Calculated properties

Compound  Symmetry  Method  Result
PPt<sub>5</sub>Sc  #123  DFT (PBEsol)  unit cell volume (Z = 1) 106.9 Å³
ScRhSi  Pnma  DFT (PBEsol)  unit cell volume (Z = 4) 187.2 Å³
Cl<sub>9</sub>CrTl<sub>3</sub>W  #160  r2SCAN meta-GGA  unit cell volume (hexagonal axes, Z = 3) 1107 Å³
ReMnC  P63mc  r2SCAN meta-GGA  unit cell volume (6 atoms) 62.34 Å³; volume per atom 10.39 Å³
wurtzite aluminium antimonide  -  PET-OMat-S (machine-learned potential)  unit cell volume (Z = 2) 120.9 Å³
Na<sub>2</sub>ScTe<sub>4</sub>Y  #10  HSE06 hybrid DFT  unit cell volume (Z = 1) 242.7 Å³
SSeZn<sub>2</sub>  #156  DFT-LDA  unit cell volume 161.9 Å³; number of formula units Z 2
L12 Fe<sub>3</sub>Pt  -  MACE-MPA-0 (machine-learned potential)  unit cell volume 52.34 Å³; number of formula units Z 1; volume per atom 13.09 Å³
dicopper chloride trihydroxide (Cu<sub>2</sub>(OH)<sub>3</sub>Cl)  #12  r2SCAN meta-GGA  unit cell volume (Z = 4) 376.9 Å³
Al<sub>2</sub>CuSc  #123  AM05  unit cell volume (4 atoms) 63.67 Å³; volume per atom 15.92 Å³
Ru8Si  I4/mmm  MACE-MPA-0 (machine-learned potential)  unit cell volume 249.0 Å³; number of atoms in the cell 18
Ge<sub>2</sub>Si<sub>2</sub>TaZr  #12  PET-OMAD-S (machine-learned potential)  unit cell volume 194.1 Å³; number of formula units Z 2
CHf<sub>2</sub>N<sub>3</sub>Zr<sub>2</sub>  #156  r2SCAN meta-GGA  unit cell volume 96.36 Å³; number of formula units Z 1
GaInNa<sub>2</sub>Se<sub>4</sub>  #121  DFT (PBEsol)  unit cell volume 454.0 Å³; number of formula units Z 2; volume per atom 28.38 Å³
AuBiSn  #107  rVV10  unit cell volume 159.3 Å³; number of atoms in the cell 6
CsCl-type barium monotelluride  -  rVV10  unit cell volume 77.02 Å³; number of formula units Z 1
La3Au4Sn4  Immm  DFT (PBEsol)  unit cell volume (22 atoms) 532.7 Å³
GaGd<sub>4</sub>S<sub>9</sub>Sb  #41  HSE06+D3  unit cell volume (120 atoms) 2554 Å³; volume per atom 21.28 Å³
S<sub>5</sub>SeSn<sub>2</sub>V  #156  r2SCAN+D3(BJ)  unit cell volume (Z = 1) 196.8 Å³
Li2TlGaS4  I-4  DFT (PBEsol)  unit cell volume (Z = 2) 343.4 Å³
AgBeCuGeTe<sub>4</sub>  #82  DFT (PBEsol)  unit cell volume (Z = 2) 424.6 Å³
B<sub>2</sub>Ba<sub>2</sub>MgO<sub>6</sub>  #166  r2SCAN meta-GGA  unit cell volume (hexagonal axes, 33 atoms) 410.8 Å³
rock-salt burnt lime  -  B3LYP  unit cell volume 113.5 Å³; number of atoms in the cell 8
B2 OsZr  -  DFT (PBEsol)  unit cell volume (Z = 1) 34.27 Å³